Compound  Symmetry  Case  Functional  Result
Mn5 O8 V1  C2/m, #12  -  HSE06  theoretical band gap 2.48 eV
O6 Sr2 V1 W1  Fm-3m, #225  -  r2SCAN+U  volume 12.4 Å³/atom
SrMg6Ge2  P4/mmm  -  r²SCAN  bulk modulus 45 GPa
hexalithium uranate (Li$_6$UO$_6$)  R-3m, #166  -  r²SCAN  vibrational free energy (50 K) 74 meV/atom; vibrational free energy (100 K) 73 meV/atom; vibrational free energy (200 K) 67 meV/atom; vibrational free energy (298 K) 54 meV/atom; vibrational free energy (600 K) -19 meV/atom; vibrational free energy (1000 K) -171 meV/atom
Ba2AlSiP  P21/m  -  HSE06  theoretical band gap 0.63 eV
MgMn3O7  R-3  at 600 K  r2SCAN+U  lattice thermal conductivity (a) 20 W/(m K); lattice thermal conductivity (b) 20 W/(m K); lattice thermal conductivity (c) 4.8 W/(m K)
Li2NiMn2TiO8  C2/m  -  r2SCAN+U  volume 10.0 Å³/atom
CsK2InP2  Ibam  -  r2SCAN+rVV10 shifted to the HSE06 gap  theoretical onset above band gap 0.13 eV; onset of direct absorption at 10 per μm 2.33 eV; direct absorption at 589 nm 7.2 per μm; efficiency of an ideal solar cell 0.5 μm thick by direct absorption 28.3 %
Mn2 Rh1 V3  P4/mmm, #123  -  r²SCAN  magnetisation 0.10 T; spin polarisation at Fermi level 8 %
B4 Bi1 O12 Sc3  R32, #155  positive charge carriers (holes)  HSE06 + spin-orbit coupling  highest power factor over relaxation time (300 K) 9.0 ×10¹⁰ W/(m K² s); highest power factor over relaxation time (600 K) 16 ×10¹⁰ W/(m K² s); highest power factor over relaxation time (900 K) 18 ×10¹⁰ W/(m K² s)
F8 Hg1 In1 Li2  I-4m2, #119  -  HSE06  sizes of the largest moments within atomic spheres (Hg) 0.36 μB; sizes of the largest moments within atomic spheres (F) 0.15 μB
Hg1 Sn1 Yb1  P6$_3$mc, #186  -  r²SCAN  field gradient Vzz (Sn) 3.21 ×10²¹ V/m²; field gradient's asymmetry (Sn) 0.00